Calculated properties

formula; symmetry; functional; result
WMo2ReS8; P3m1; PBE+D3(BJ); "volume of the unit cell (12 atoms) 206.2 Å³; volume per atom 17.18 Å³"
Ag1 Au1 In5 Ni5; Cm, no. 8; PBEsol; "volume of the unit cell 415.4 Å³; number of atoms in the cell 24"
In; Pm-3m, no. 221; r2SCAN; volume of the unit cell (1 atom) 28.26 Å³
C4N2H12Br; P2_1/c, no. 14; r2SCAN; "volume of the unit cell 698.9 Å³; number of formula units Z 4; volume per atom 9.196 Å³"